fluorite-type AuIn₂ by PBE → elastic constant C44 18.74 GPa, Poisson's ratio (Hill average) 0.349, longitudinal speed of sound in a polycrystal 2.834 km/s, transverse speed of sound in a polycrystal 1.363 km/s, elastic Debye temperature 156.1 K; vs experimental value: Debye temperature = 187 K
wurtzite boron phosphide by PET-OMAD-S (machine-learned potential) → elastic constant C44 117.6 GPa, Poisson's ratio (Hill average) 0.170, Vickers hardness (empirical estimate) 20.77 GPa, longitudinal speed of sound in a polycrystal 10.73 km/s, transverse speed of sound in a polycrystal 6.769 km/s, elastic Debye temperature 981.0 K; vs experimental value: BP (F-43m): Poisson's ratio = 0.19, Debye temperature = 985 K; BP (cubic, F-43m): Knoop hardness = 3200 kgf/mm², or 31.38 GPa (298 K)